Calculated properties

| Compound | Space group | System | Method | Remark | Result |
|---|---|---|---|---|---|
| Ga2SiSe | I-42d | electrons | HSE06 with spin–orbit coupling | - | highest power factor over relaxation time (with a coefficient of at least 100 microvolt per K, 300 K) 17 ×10¹⁰ W/(m K² s); highest power factor over relaxation time (with a coefficient of at least 100 microvolt per K, 600 K) 61 ×10¹⁰ W/(m K² s) |
| Ag2CdSnSeS3 | No. 8 | n-type conduction | r²SCAN with spin–orbit coupling | The undoped crystal's own electrons and holes change the coefficient by 10 μV/K or more up to 10¹⁸ per cm³ at 900 K, and the second set's often at heavier doping and lower temperature too. Those values hang on the gap, and on giving electrons and holes the same relaxation time. r2SCAN usually makes a gap too narrow. HSE06 gives these bands a gap of 1.14 eV | highest power factor over relaxation time (300 K) 1.3 ×10¹⁰ W/(m K² s); highest power factor over relaxation time (600 K) 3.5 ×10¹⁰ W/(m K² s); highest power factor over relaxation time (900 K) 6.5 ×10¹⁰ W/(m K² s) |